Calculated properties

Sc6Pt5Ag(015) surface (No. 71)
functional: r2SCAN
surface formation energy: 1.34 J/m²

gillespite (BaFeSi4O10)
functional: r2SCAN+U
slope of Eg versus pressure: 9.9 meV/GPa
calculated band gap volume deformation potential: -0.83 eV
logarithmic derivative of the magnetic moment with respect to volume: -0.01
inverse volume compressibility: 83.4 GPa
observed: bulk modulus 62 GPa (gillespite I (tetragonal), single crystal, isothermal, static compression)

Sc8CuGa2 (No. 12)
functional: r2SCAN
magnetic moment per atom: 0.00 μB per atom

Hf2Mo3VC6 (No. 156)
functional: PET-OMAD-S (machine-learned potential)
lowest zone-centre optic mode frequency (negative when imaginary): 73.10 cm-1

MgZrN2(101) surface (No. 141), outermost layer MgN, subsurface ZrN
functional: r2SCAN
tensile surface stress τ averaged over in-plane directions: -0.9 N/m

lead tetrafluoride (001) (I4/mmm) on top of molybdenum ditelluride (0001) (P63/mmc)
functional: r2SCAN+rVV10
work of separation: 0.487 J/m²
shortest film–substrate distance: 2.84 Å

CsFeMoF6 (Imma)
functional: r2SCAN+U
formation enthalpy: -2.81 eV per atom

Cs2KLuAs2 (No. 72)
functional: r2SCAN+rVV10
Vzz at the Cs nucleus: -5.77 ×10²¹ V/m²
Cs quadrupolar asymmetry parameter ηQ: 0.82
magnitude of e²qQ/h at the Cs site: 0.479 MHz
highest nuclear quadrupole resonance frequency of cesium: 0.095 MHz
Vzz at the K nucleus: -3.46 ×10²¹ V/m²
K quadrupolar asymmetry parameter ηQ: 0.30

TiRu3Be8 (No. 156)
functional: r2SCAN
mean Ti Bader volume: 9.1 Å^3
mean Ru Bader volume: 22.0 Å^3
mean Be Bader volume: 3.0 Å^3

chalcopyrite ZnGeN2, n-type conduction
functional: r2SCAN with spin–orbit coupling
maximum S²σ/τ at 300 K: 1.8 ×10¹⁰ W/(m K² s)
maximum S²σ/τ at 600 K: 4.8 ×10¹⁰ W/(m K² s)
maximum S²σ/τ at 900 K: 8.7 ×10¹⁰ W/(m K² s)

BaLaSb2Se6 (No. 14)
functional: r2SCAN with spin–orbit coupling
valence-band spin splitting: 0.00 meV
k-linear spin-splitting coefficient of the valence band: 0.00 eV Å
spin splitting of the conduction band: 0.00 meV
k-linear conduction-band spin-splitting coefficient: 0.00 eV Å

LaRh5P2 (No. 71)
functional: r2SCAN
Rh–P nearest-neighbor distance: 2.26 Å
La–Rh nearest-neighbor distance: 3.17 Å

SbSe glass (atomic ratio Sb:Se = 58:42)
functional: r2SCAN with HSE06's shift
remark: a learned potential made the glass
refractive index at 1550 nm: 4.739

CoMn3N4 (No. 12)
functional: r2SCAN, at 300 K with vibrations
r2SCAN volume at 300 K including vibrational effects: 8.91 Å^3/atom

K9SrMo5TcO24 (No. 1)
functional: HSE06
magnetic moment per atom: 0.00 μB per atom

Mg5Ga2Bi (No. 140)
functional: r2SCAN
Vzz at the Bi nucleus: -2.66 ×10²¹ V/m²
Bi quadrupolar asymmetry parameter ηQ: 0.00
magnitude of e²qQ/h at the Bi site: 27.1 MHz
highest nuclear quadrupole resonance frequency of bismuth: 4.52 MHz

ordered La2Se1.5S1.5 (No. 26)
functional: HSE06
largest normal-mode wavenumber at the simulation cell's Brillouin-zone center: 281.6 cm-1
excess enthalpy over a mechanical mixture of Pnma La2S3 and Pnma La2Se3: 12.47 meV/atom

BaLaMnSe4 (No. 63)
functional: r2SCAN+rVV10
remark: has imaginary modes; without LO-TO splitting
highest-frequency Γ mode without LO–TO splitting: 290 cm-1

HgNiO2 (R-3m)
functional: r2SCAN
bulk modulus: 131 GPa

Y4CoZn3 (No. 123)
functional: r2SCAN
magnetic moment per atom: 0.00 μB per atom

KNaCeBr6 (No. 102)
functional: r2SCAN+rVV10
E(VB) − E(VB−1): 0.00 eV

CuMg2Nb2O8 (No. 15)
functional: r2SCAN
valence-band effective DOS at 300 K: 5e+20 per cm³
E(VB) − E(VB−1) in the spin channel of the valence-band maximum: 0.09 eV
separation of the valence-band edges of the two spin channels: 0.46 eV

Rb6NbP4 (No. 186)
functional: HSE06
calculated band gap Eg: 0.00 eV

Ta2Pt3Se8 (No. 55), platinum vacancy, 2a site at (0, 0, 0)
functional: r2SCAN with HSE06 band edges
remark: further charges may be stable
transition level ε(2−/−) measured from the VBM: 0.93 eV
transition level ε(2−/−) measured down from the CBM: 0.24 eV